Calculated properties

crystal & symmetry & case & method & remark & result \\
\hline
SiC & - & La migration by the interstitial mechanism, 3C, charge +3 & CCSD(T) embedded in RPA+ & The region's orbitals weren't clearly set apart from the rest in both structures, so the two regions may not be alike; this method missed its lab check & 3D migration barrier 3.20 eV \\
monoclinic Ba3Mg2Sb4 & C2/m, #12 & electrons & r2SCAN + SOC & The undoped crystal's own electrons and holes change the coefficient by 10 μV/K or more up to 10²⁰ per cm³ at 300 K, up to 10²⁰ at 600 K and up to 10²⁰ at 900 K, and the second set's often at heavier doping and lower temperature too. Those values hang on the overlap, and on giving electrons and holes the same relaxation time. r2SCAN can close a real gap. HSE06 gives these bands no gap & peak relaxation-time-normalized power factor at 300 K 4.3 ×10¹⁰ W/(m K² s); peak relaxation-time-normalized power factor at 600 K 7.9 ×10¹⁰ W/(m K² s); peak relaxation-time-normalized power factor at 900 K 11 ×10¹⁰ W/(m K² s) \\
rhombohedral Ta3Mo5 & R-3m, #166 & - & r²SCAN & - & smallest molybdenum–molybdenum separation d_min 2.74 Å; shortest Ta–Mo bond length 2.74 Å \\
monoclinic BaCu3Ga2 & C2/m, #12 & - & r²SCAN & - & density of states at the Fermi energy 0.49 per eV per atom \\
Sr2Rh5Ge4 & Fmmm & Al substituting for Ge, 1 in 12 & PET-OMat-S (machine-learned potential) & - & ΔE_sub -0.15 eV \\
tetragonal NiPtCu8 & P4/m, #83 & +1.6% equibiaxial strain in (001), other strain components zero & HSE06 & doubtful & electronic density of states near the Fermi level (within about 0.2 eV) 0.293 states/eV per atom \\
CaY6SbS7 & F-43m & - & r²SCAN & - & density 4.26 g/cm3; energy relative to competing phases 67 meV per atom; atomisation energy per atom 5.52 eV/atom; total DOS at the Fermi energy 0.23 per eV per atom \\
monoclinic Ni2GeSi & P2_1/m, #11 & dilute Hf solute & r²SCAN & it replaces Si & dissolution energy at saturation 2.00 eV; ΔV 8.5 Å³ per solute atom \\
LiBaB3S6 & Cc & holes & HSE06 + SOC & - & thermopower at 600 K for a doping level of 1e+18 cm⁻³ 724 μV/K; thermopower at 600 K for a doping level of 1e+19 cm⁻³ 526 μV/K; thermopower at 600 K for a doping level of 1e+20 cm⁻³ 328 μV/K; thermopower at 600 K for a doping level of 1e+21 cm⁻³ 133 μV/K \\
Pm-3m NbIr3(100) on P63mc InN(10-10) & - & - & r2SCAN+rVV10 & this method failed a lab check: work of separation & work of separation 3.21 J/m^2 \\
CaRhPtGa2 & I-4m2 & - & r²SCAN & - & real dielectric function ε1(633 nm) -3.4; imaginary permittivity ε″ at 633 nm 20 \\
Ba12FeSi3S20 & Pm & - & r2SCAN+rVV10 & - & G 24.0 GPa; Young's modulus 61.4 GPa; Poisson's ratio ν 0.28; density 4.17 g/cm3; hydrostatic bulk modulus 45.4 GPa; universal anisotropy index (5G_V/GR + KV/KR − 6) 0.09 \\
trigonal SrMg2S3 & P-3m1, #164 & aluminum substituting for magnesium & r2SCAN with HSE06 band edges & further charges may be stable & number of singly occupied orbitals in the +1 charge state 0.00; number of singly occupied orbitals in the 0 charge state 1 \\
antifluorite Li6CoO4 & - & - & r2SCAN+U & - & total magnetic moment per atom 0.00 μ_B/atom \\
triclinic Cs13Nb2In6As10 & P-1, #2 & - & r2SCAN+rVV10 & - & ΔEf -0.63 eV/atom \\
trigonal CsNaThCl6 & P-31c, #163 & - & r2SCAN+rVV10 & - & ηQ(Th) 0.00; absolute value of eQV_zz/h at the thorium nucleus 130 MHz; Th NQR frequency ν_NQR (highest line) 39.1 MHz; main component Vzz of the EFG tensor at Cl 2.53 ×10²¹ V/m²; ηQ(Cl) 0.38; absolute value of eQV_zz/h at the chlorine nucleus 5.00 MHz \\